Computed values

LuNiH4 (Cmcm)
functional: DFT-r2SCAN
reflectance dip wavelength: 610 nm
reflectance at the dip minimum: 26 %

TiTe3 (Cmcm, no. 63)
functional: r2SCAN+rVV10
reflectance dip wavelength: 640 nm
reflectance at the dip minimum: 43 %

CaMg (Pm-3m, no. 221)
functional: DFT-r2SCAN
reflectance dip wavelength: 410 nm
reflectance at the dip minimum: 55 %

NpSiH (Cmcm)
functional: DFT-r2SCAN
reflectance dip wavelength: 480 nm
reflectance at the dip minimum: 41 %